Computed values

* chalcopyrite AgInS₂ (I-42d, no. 122): QSGW with the vertex fundamental gap from vertex-corrected quasiparticle self-consistent GW 1.76 eV, minimum direct band gap from QSGW with vertex corrections 1.76 eV [expt.: band gap = 1.87 eV (chalcopyrite, 300 K), band gap = 1.88 eV (chalcopyrite, 300 K, direct)]
* lithium bismuth sulfide LiBiS₂ (Fd-3m, no. 227): QSGW with the vertex fundamental gap from vertex-corrected quasiparticle self-consistent GW 2.68 eV, minimum direct band gap from QSGW with vertex corrections 2.84 eV
* SrZr(BO₃)₂ (R-3c, no. 167): QSGW with the vertex fundamental gap from vertex-corrected quasiparticle self-consistent GW 8.79 eV, minimum direct band gap from QSGW with vertex corrections 8.79 eV